Simulation summary

Compound & Symmetry & Method & Isotropic shear modulus [GPa] & Isotropic modulus of elasticity E [GPa] & ν (polycrystalline) & C11 [GPa] & C12 [GPa] & C13 [GPa] \\
\hline
GdFe3(BO3)4 & R32 & r2SCAN+rVV10 & 55.8 & 152 & 0.362 & 337 & 196 & 115 \\